At the r²SCAN level, a (01-12)-oriented surface of Ti3ON (R3c) shows a surface energy of 2.0 J/m².

According to optB88-vdW, a (11-20)-oriented surface of TaVMoC2 (R3m) (slab thickness = 9.1 Å) (remark: doubtful: it includes the strain energy of another functional's geometry) has a surface energy of 3.3 J/m².

At the r²SCAN level, a (100)-oriented surface of LiZrSe2 (I41/amd) shows a surface energy of 0.5 J/m².

At the r²SCAN level, a (213)-oriented surface of Mo5Mn (P4/mmm) shows a surface energy of 2.9 J/m².